| Formula | Symmetry | Case | Theory | Result |
|---|---|---|---|---|
| hexagonal Mg$_{2}$CaTe$_{3}$ | No. 194 | - | DD-r2SCANH with spin-orbit coupling | calculated band gap 2.60 eV |
| tetragonal Al$_{4}$P$_{3}$As | No. 115 | under biaxial strain of +2% in the (001) plane | GFN1-xTB (tight binding) | lowest optical phonon at the zone centre (negative if imaginary) 79.32 cm⁻¹ |